{"compound": "Nd2Te3 (dineodymium tritelluride)", "space_group": "Pnma", "measured": "Nd2Te3 (phase not stated): formation enthalpy = -190 kcal/mol (298 K)", "method": "PBE", "energy of formation [eV per atom]": -1.5}
{"compound": "C2H6Zn", "space_group": "P2_1/c", "method": "HSE06+BSE", "binding energy of the lowest direct exciton [eV]": 1.455, "energy of the lowest bright exciton [eV]": 4.654, "refractive index at 589 nm with excitons": 1.859}
{"compound": "CuAuTeSe3", "space_group": "P2_1/m", "method": "r2SCAN with spin–orbit coupling", "remark": "The undoped crystal's own electrons and holes change the coefficient by 10 μV/K or more up to 10¹⁹ per cm³ at 300 K, up to 10²⁰ at 600 K and up to 10²⁰ at 900 K, and the second set's often at heavier doping and lower temperature too. Those values, of which some even have their sign reversed, hang on the gap, and on giving electrons and holes the same relaxation time. r2SCAN usually makes a gap too narrow. HSE06 gives these bands a gap of 0.37 eV", "undoped Seebeck coefficient (600 K) [μV/K]": -13, "undoped Seebeck coefficient (900 K) [μV/K]": -24}
{"compound": "yavapaiite-type BaGe(PO4)2", "system": "oxygen vacancy, Wyckoff position 4i (0.32, 0, 0.88), at the chemical potential limit that most favours the defect", "method": "r2SCAN with HSE06 band edges", "remark": "further charges may be stable", "formation energy with Fermi level in mid gap [eV]": 1.70}
{"compound": "TlCr3S5", "space_group": "C2/m", "method": "r2SCAN", "vibrational free energy (50 K) [meV/atom]": 41, "vibrational free energy (100 K) [meV/atom]": 38, "vibrational free energy (200 K) [meV/atom]": 22, "vibrational free energy (298 K) [meV/atom]": -3, "vibrational free energy (600 K) [meV/atom]": -121, "vibrational free energy (1000 K) [meV/atom]": -336}
{"compound": "Na2AgF4", "space_group": "P2_1/c", "system": "at a temperature of 300 K", "method": "r2SCAN", "frequency below which heat is carried in 100 nm grains (50%) [cm-1]": 59, "frequency below which heat is carried in 100 nm grains (90%) [cm-1]": 176}
{"compound": "BaCo2GeP", "space_group": "I4mm", "method": "r2SCAN", "electrons per atom (filled shells, Ge 4p)": 3.3, "band centre from the Fermi level (filled shells, Ge 4p) [eV]": -3.11, "electrons per atom (filled shells, P 3p)": 4.0, "band centre from the Fermi level (filled shells, P 3p) [eV]": -4.41}
{"compound": "AgSBr3", "space_group": "P-1", "method": "HSE06", "sizes of the largest moments within atomic spheres (S) [μB]": 0.20}